Simulation summary

PBEsol run on Pb2Cd2SeTe3 [Pm, No. 6] finished: unit cell volume = 267.5 Å³, number of atoms in the cell = 8
PET-OMat-S (machine-learned potential) run on SrGaAlS4 [P4/nbm, No. 125] finished: cell volume = 340.3 Å³, number of formula units Z = 2
r2SCAN+rVV10 run on Sr2SeBr2 [C2/m, No. 12] finished: cell volume V (Z = 2) = 339.4 Å³
r2SCAN run on Ca2Hf2ZrO8 [C2/m] finished: cell volume (26 atoms) = 367.7 Å³
r2SCAN+rVV10 run on CuFeSe2 [R3m, No. 160] finished: unit cell volume (hexagonal axes) = 247.3 Å³, number of atoms in the cell = 12, volume per atom = 20.61 Å³
PBE run on corundum-type In2O3 [R-3c, No. 167] finished: unit cell volume (hexagonal axes) = 397.9 Å³, number of atoms in the cell = 30
PBE run on AlCrO2 [P2/c, No. 13] finished: unit cell volume = 84.24 Å³, number of atoms in the cell = 8
MACE-MPA-0 (machine-learned potential) run on Mo6NiSe8 [R-3, No. 148] finished: unit cell volume (hexagonal axes) = 912.8 Å³, number of atoms in the cell = 45
PBEsol run on MgZn5 [P-62m] finished: cell volume (Z = 1) = 92.49 Å³
r2SCAN run on Ba3Ca4H12BrCl [P-6, No. 174] finished: unit cell volume (21 atoms) = 342.5 Å³, volume per atom = 16.31 Å³
r2SCAN+rVV10 run on Pd4AuCuSn4 [Pm, No. 6] finished: conventional cell volume = 186.7 Å³, number of atoms in the cell = 10
vdW-DF-C09 run on Mo2S3Te [P3m1, No. 156] finished: cell volume = 114.0 Å³, number of atoms in the cell = 6, volume per atom = 19.01 Å³